Simulation summary

DFT (PBEsol) predicts that Ag3 Ti1 in P4/nmm has a volume of 16.6 Å³ per atom.